DFT results

[r²SCAN] sodium tetrahydroxocuprate(II) (Na2Cu(OH)4) (space group Pna2_1): average self-force constant of Na = 62 N/m, average self-force constant of Cu = 236 N/m, average self-force constant of O = 357 N/m, average self-force constant of H = 278 N/m
[HSE] Cu2 Ge1 Te4 Zn1 (space group I-4), lithium-on-zinc substitution: ε(1−/0) − E_v = 0.02 eV, E_c − ε(1−/0) = 0.53 eV
[r2SCAN + SOC] TiAs2O7 (space group C2/c), holes: maximum PF/τ at 300 K = 8.4 ×10¹⁰ W/(m K² s), maximum PF/τ at 600 K = 13 ×10¹⁰ W/(m K² s), maximum PF/τ at 900 K = 14 ×10¹⁰ W/(m K² s)
[AM05] Rb2CsRhF6 (space group Fm-3m): computed direct band gap = 2.191 eV
[r²SCAN] Cd3ZnTe4 (space group Amm2): lowest zone-centre optic mode frequency (negative when imaginary) = 29.12 cm^-1
[r2SCAN with HSE06 band edges] beta-tin tetraborate, silicon-on-boron substitution, site multiplicity 4, Wyckoff letter b, coordinates 0.12, 0.67, 0.45: number of unpaired electrons in the +1 charge state = 0.00, number of unpaired electrons in the 0 charge state = 1, number of unpaired electrons in the -1 charge state = 0.00
[r2SCAN+rVV10] Cl6 In2 K1 Sc1 (space group R-3): elastic modulus c11 = 29.1 GPa, elastic modulus c12 = 14.9 GPa, elastic modulus c13 = 11.1 GPa, elastic modulus c33 = 19.1 GPa, elastic modulus c44 = 8.4 GPa, elastic modulus c14 = -2.3 GPa
[HSE] Eu2 S2 Si1 Te2 (space group P2_1/m): computed E_gap = 0.94 eV
[r²SCAN] Au4 La3 Si2 (space group C2/m): elastic modulus c46 = -4.4 GPa
[r²SCAN] As4 Cd1 Mg1 Si2 (space group I-4): high-frequency dielectric constant = 9.95, ionic part of the relative permittivity = 2.24, optical refractive index = 3.15, double refraction = 0.012, reflectivity below the band gap = 0.269, electronic polarizability α_e = 33.8 Å³ per formula unit
[G0W0 from PBEsol] Mg2SnN (space group P63/mmc), start: PBEsol: excited-electron lifetime at 2 eV from one-shot GW on top of PBEsol = 8.8 fs, electron λ_inel (2 eV, G₀W₀ on PBEsol) = 12.7 nm, hole lifetime at 2 eV (G0W0 on PBEsol) = 4.8 fs, hole inelastic mean free path at 2 eV (G0W0 on top of PBEsol) = 2.6 nm, electron λ_inel (5 eV, G₀W₀ on PBEsol) = 2.2 nm
[r2SCAN + SOC] Cr2 Ni9 Rh1 (space group P4/mmm): μ₀M_spin = 1.08 T